Calculated properties

trigonal MnTe₂ (space group No. 164)
functional: BEEF-vdW
electronic density of states near the Fermi level (within about 0.2 eV): 0.442 states/eV per atom
average electron speed at the Fermi level: 5.318 10⁵ m/s
spin polarisation in the vicinity of the Fermi level: 63.02 %
largest atomic spin magnetic moment: 3.396 Bohr magnetons
lab value: MnTe2 (cubic, Pa-3): ordered moment = 5 μB (for Mn, 4.2 K)

HfTaO3N (space group P21)
functional: DFT (r2SCAN)
average electron effective mass: 1.70 m_e

orthorhombic C₆H₈MnN₈O₄ (space group No. 58)
functional: r²SCAN+rVV10
net spin moment: 0.00 μB/atom

C14 Cr₂Ti (space group No. 194)
functional: optB86b-vdW
heat of formation: -0.09 eV/atom

witherite (BaCO₃), interstitial H atom (Hᵢ)
functional: hybrid DFT (HSE06)
(1+/1-) defect level above the top of the valence band: 3.56 eV
(1+/1-) defect level below the bottom of the conduction band: 2.71 eV

SrRuIrP2 (space group I-4m2), 99Ru Mössbauer spectrum
functional: DFT (r2SCAN)
isomer shift (IS) at the Ru site relative to Ru metal: -0.45 mm/s
quadrupole coupling eQV_zz at the Ru site: 0.09 mm/s
ruthenium electric field gradient (Vzz): 1.14 ×10²¹ V/m²
η of the EFG at Ru: 0.00

rhombohedral LaBa₂SbO₆ (space group No. 148), holes
functional: r²SCAN + SOC
S (600 K, doping 1e+18 cm⁻³): 843 uV/K
S (600 K, doping 1e+19 cm⁻³): 645 uV/K
S (600 K, doping 1e+20 cm⁻³): 446 uV/K
S (600 K, doping 1e+21 cm⁻³): 247 uV/K

hexagonal V₂GaC(0001) covered by monoclinic MoO₂(100)
functional: r²SCAN+rVV10
ideal work of separation: 3.56 J m-2
shortest interatomic distance across the interface: 2.08 angstrom
work function difference (MoO₂ minus V₂GaC): -0.48 eV

cubic Ag₆Ba₁₂Na (space group No. 204), (310) face
functional: DFT (r2SCAN)
specific surface energy: 0.41 J m-2

orthorhombic VCuK₂S₄ (space group No. 70), electrons
functional: r²SCAN + SOC
remark: The undoped crystal's own electrons and holes change the coefficient by 10 μV/K or more up to 10¹⁸ per cm³ at 900 K, and the second set's often at heavier doping and lower temperature too. Those values hang on the gap, and on giving electrons and holes the same relaxation time. r2SCAN usually makes a gap too narrow. HSE06 gives these bands a gap of 2.29 eV
S (300 K, doping 1e+18 cm⁻³): -672 uV/K
S (300 K, doping 1e+19 cm⁻³): -474 uV/K
S (300 K, doping 1e+20 cm⁻³): -278 uV/K
S (300 K, doping 1e+21 cm⁻³): -99 uV/K

rhombohedral Ca₇Sr₆ (space group No. 166)
functional: DFT (r2SCAN)
remark: metallic, and in good metals electrons carry most of the heat
Pugh ratio (K/G): 1.68
longitudinal speed of sound: 3.61 km s⁻¹
shear wave velocity: 2.08 km s⁻¹
mean acoustic wave velocity: 2.31 km s⁻¹
TD: 186 K
minimum lattice thermal conductivity: 0.32 W m-1 K-1

rhombohedral Zn₂Tl₂CsCl₇ (space group No. 155)
functional: r²SCAN+rVV10
Zn 3d-band center vs. VBM (occupied states): -4.89 eV
Cl 3p orbital occupancy per atom: 5.6
Cl 3p-band center vs. VBM (occupied states): -1.26 eV

orthorhombic CrCuFr₂S₄ (space group No. 70)
functional: r²SCAN+rVV10
μ_Cu: -0.10 Bohr magnetons
μ_Cr: 1.22 Bohr magnetons
μ_S: -0.05 Bohr magnetons

orthorhombic Be₂PN₃ (space group No. 36), holes
functional: HSE06 + SOC
S (300 K, doping 1e+18 cm⁻³): 547 uV/K
S (300 K, doping 1e+19 cm⁻³): 350 uV/K
S (300 K, doping 1e+20 cm⁻³): 168 uV/K
S (300 K, doping 1e+21 cm⁻³): 68 uV/K

tetragonal Au₃BaSi (space group No. 107), Pt replacing Au (Pt(Au)) (9-fold site), 1 of 15 replaced
functional: PET-OMat-S (machine-learned potential)
substitution energy E_sub: -0.24 eV

hexagonal VCs₃F₈ (space group No. 186)
functional: r²SCAN+U
bulk modulus B0: 26 GPa

ThCmO4 (space group I41/amd)
functional: DFT (r2SCAN)
atomic volume: 13.9 Å3/atom

skutterudite Ge₃Ir₂S₃, As replacing S (As(S)), site (0.05, 0.6, 0.1), multiplicity 18, Wyckoff letter f
functional: hybrid DFT (HSE06)
(0/1-) defect level above the top of the valence band: 0.01 eV
(0/1-) defect level below the bottom of the conduction band: 1.58 eV

tetragonal Bi₃GaHf₂ (space group No. 115)
functional: DFT (r2SCAN)
ε2^inter(0.5 eV): 51
ε2^inter(0.75 eV): 32
ε2^inter(1 eV): 28
ε2^inter(1.25 eV): 18
ε2^inter(1.5 eV): 19
ε2^inter(2 eV): 18

trigonal CuRh₃Ti₂ (space group No. 164), (10-12) face
functional: DFT (r2SCAN)
specific surface energy: 2.40 J m-2

rock-salt CdSe
functional: r²SCAN + SOC
remark: The undoped crystal's own electrons and holes change the coefficient by 10 μV/K or more up to 10²⁰ per cm³ at 300 K, up to 10²¹ at 600 K and up to 10²¹ at 900 K, and the second set's often at heavier doping and lower temperature too. Those values hang on the overlap, and on giving electrons and holes the same relaxation time. r2SCAN can close a real gap. HSE06 gives these bands a gap of 0.27 eV
intrinsic Seebeck coefficient at 300 K with DOS scattering: -90 uV/K
intrinsic Seebeck coefficient at 600 K with DOS scattering: -84 uV/K
intrinsic Seebeck coefficient at 900 K with DOS scattering: -81 uV/K

triclinic CrP₄O₁₂ (space group No. 2)
functional: r²SCAN+U
remark: may be too low, without LO-TO splitting
frequency of the highest phonon mode: 1295 1/cm

orthorhombic MgRbCs₂I₅ (space group No. 71)
functional: hybrid DFT (HSE06)
calculated VBM–CBM gap: 4.04 eV

cubic IrCaNaH₆ (space group No. 216), neutral vacant Na site (Va(Na)), 72 atoms/cell
functional: DFT (r2SCAN)
calculated largest energy gap near the Fermi level: 3.534 eV
calculated energy separation between the highest filled and lowest empty states: 0.000 eV